r2SCAN gives La3Mg2Al7 [#166] a partial DOS of La 5d states at E_F per eV and La atom of 0.58, a partial DOS of La 4f states at E_F per eV and La atom of 0.097 and a partial DOS of Al 3p states at E_F per eV and Al atom of 0.22.

r2SCAN predicts that Cu2AuZn [#123] has a partial DOS of Cu 3d states at E_F per eV and Cu atom of 0.099, a partial DOS of Au 5d states at E_F per eV and Au atom of 0.090 and a partial DOS of Zn 3d states at E_F per eV and Zn atom of 0.005.

r2SCAN predicts that Mg3Ag12Al [#123] has a partial DOS of Ag 4d states at E_F per eV and Ag atom of 0.039 and a partial DOS of Al 3p states at E_F per eV and Al atom of 0.60.

r2SCAN gives La3AuIn3Ge2 [P-62m] a partial DOS of Ge 4p states at E_F per eV and Ge atom of 0.33.

r2SCAN+U predicts that Cs3Pu4Br12 [#204] has a partial DOS of Pu 6d states at E_F per eV and Pu atom of 0.033, a partial DOS of Pu 5f states at E_F per eV and Pu atom of 3.00 and a partial DOS of Br 4p states at E_F per eV and Br atom of 0.031.

r2SCAN gives CaAg2Au4Ga [#166] a partial DOS of Ca 3d states at E_F per eV and Ca atom of 0.29, a partial DOS of Ag 4d states at E_F per eV and Ag atom of 0.039, a partial DOS of Au 5d states at E_F per eV and Au atom of 0.060, a partial DOS of Ga 4s states at E_F per eV and Ga atom of 0.12 and a partial DOS of Ga 4p states at E_F per eV and Ga atom of 0.32.

r2SCAN predicts that La3CoPt [#14] has a partial DOS of La 5d states at E_F per eV and La atom of 0.76, a partial DOS of La 4f states at E_F per eV and La atom of 0.086, a partial DOS of Co 3d states at E_F per eV and Co atom of 0.43 and a partial DOS of Pt 5d states at E_F per eV and Pt atom of 0.13.

r2SCAN predicts that Ba2CuIn7 [#115] has a partial DOS of Ba 5d states at E_F per eV and Ba atom of 0.32, a partial DOS of Cu 3d states at E_F per eV and Cu atom of 0.10, a partial DOS of In 5s states at E_F per eV and In atom of 0.039 and a partial DOS of In 5p states at E_F per eV and In atom of 0.27.

r2SCAN gives Y3AuAl3 [C2/m] a partial DOS of Y 4d states at E_F per eV and Y atom of 0.94, a partial DOS of Au 5d states at E_F per eV and Au atom of 0.10 and a partial DOS of Al 3p states at E_F per eV and Al atom of 0.36.

r2SCAN gives Pd5ZnIn2 [#55] a partial DOS of Pd 4d states at E_F per eV and Pd atom of 0.12, a partial DOS of Zn 3d states at E_F per eV and Zn atom of 0.005, a partial DOS of In 5s states at E_F per eV and In atom of 0.081 and a partial DOS of In 5p states at E_F per eV and In atom of 0.28.

r2SCAN gives LaPd3Ga9 [#12] a partial DOS of La 5d states at E_F per eV and La atom of 0.55, a partial DOS of La 4f states at E_F per eV and La atom of 0.13, a partial DOS of Pd 4d states at E_F per eV and Pd atom of 0.26, a partial DOS of Ga 4s states at E_F per eV and Ga atom of 0.10 and a partial DOS of Ga 4p states at E_F per eV and Ga atom of 0.20.

r2SCAN gives NbNi7As2 [#139] a partial DOS of Nb 4d states at E_F per eV and Nb atom of 0.83, a partial DOS of Ni 3d states at E_F per eV and Ni atom of 0.38, a partial DOS of As 4s states at E_F per eV and As atom of 0.029 and a partial DOS of As 4p states at E_F per eV and As atom of 0.31.

r2SCAN gives Mg5Zn12Al2 [#12] a partial DOS of Zn 3d states at E_F per eV and Zn atom of 0.008 and a partial DOS of Al 3p states at E_F per eV and Al atom of 0.35.

r2SCAN gives CrMnRh6 [#187] a partial DOS of Cr 3d states at E_F per eV and Cr atom of 1.08, a partial DOS of Mn 3d states at E_F per eV and Mn atom of 0.45 and a partial DOS of Rh 4d states at E_F per eV and Rh atom of 0.99.

r2SCAN gives Y2AlGe6 [#12] a partial DOS of Y 4d states at E_F per eV and Y atom of 0.40, a partial DOS of Al 3p states at E_F per eV and Al atom of 0.065, a partial DOS of Ge 4s states at E_F per eV and Ge atom of 0.046 and a partial DOS of Ge 4p states at E_F per eV and Ge atom of 0.17.

r2SCAN gives Ca2Pt2Au [#15] a partial DOS of Ca 3d states at E_F per eV and Ca atom of 0.15, a partial DOS of Pt 5d states at E_F per eV and Pt atom of 0.16 and a partial DOS of Au 5d states at E_F per eV and Au atom of 0.071.